Computed values

Calculations on CoNiPt2 (P-1) with HSE06 (remark: another spin order may be lower) yield a total magnetic moment of 3.91 μB/formula unit. Calculations on Zr3Bi (Pm-3n, No. 223) with r2SCAN yield a total magnetic moment of 0.00 μB/formula unit. With r2SCAN, we obtain for Mg3NiAs2 (P-3m1, No. 164) a total magnetic moment of 0.00 μB/formula unit. Calculations on Mo2FeB2 (P4/mbm, No. 127) with r2SCAN yield a total magnetic moment of 0.00 μB/formula unit. With PBE, we obtain for Ni10In2Al3 (Pnnm, No. 58) a total magnetic moment of 0.00 μB/formula unit. Calculations on NbV27S48 (C2/m, No. 12) with r2SCAN yield a total magnetic moment of 44.00 μB/formula unit. Calculations on B1 MnO with r2SCAN+U yield a total magnetic moment of 0.00 μB/formula unit. With r2SCAN+U, we obtain for NaMnSbO4 (Imma, No. 74) a total magnetic moment of 0.00 μB/formula unit. Calculations on Sr8Rh2Co3 (P4mm, No. 99) with PBE yield a total magnetic moment of 0.00 μB/formula unit. With AM05, we obtain for BaPbRu2O6 (Imm2, No. 44) (remark: another spin order may be lower) a total magnetic moment of 3.29 μB/formula unit. With r2SCAN, we obtain for Rb2C2 (P-62m, No. 189) a total magnetic moment of 0.00 μB/formula unit. With PBEsol, we obtain for FeNiB2 (Amm2, No. 38) (remark: other calculations of this phase find no net moment) a total magnetic moment of 0.92 μB/formula unit. With r2SCAN, we obtain for Zr3Co2Zn (P4/mmm, No. 123) a total magnetic moment of 0.00 μB/formula unit. Calculations on Sr2Ni3Te2O12 (C2, No. 5) with r2SCAN+U yield a total magnetic moment of 0.00 μB/formula unit. Calculations on AcIr2Al2 (P4/nmm) with r2SCAN yield a total magnetic moment of 0.00 μB/formula unit. Calculations on Li2V2Mo3S10 (Cmcm, No. 63) with r2SCAN yield a total magnetic moment of 0.00 μB/formula unit.